{"compound": "orthorhombic Hf2ZrP", "space_group": "Cmcm", "method": "r²SCAN", "remark": "metallic, and in good metals electrons carry most of the heat", "Pugh ratio (K/G)": 2.00, "longitudinal acoustic velocity [km/s]": 4.73, "transverse elastic wave velocity vt [km/s]": 2.59, "average speed of sound [km/s]": 2.89, "θ_Debye [K]": 320, "minimum lattice contribution to the thermal conductivity [W/(m K)]": 0.76}